First-principles data

triclinic Au1 Cs1 Sn15 Te15 (space group P1) was studied in r²SCAN+rVV10, where its cell volume V (Z = 1) equals 1034 Å³.
hexagonal S1 Te1 W1 (space group P6$_3$mc) was studied in PBE+D3(BJ), where its volume of the unit cell (Z = 2) equals 122.4 Å³.